Simulation summary

| compound | symmetry | method | net moment [μB/formula unit] |
|---|---|---|---|
| NaCs3O | P63/mmc, No. 194 | r2SCAN+rVV10 | 0.00 |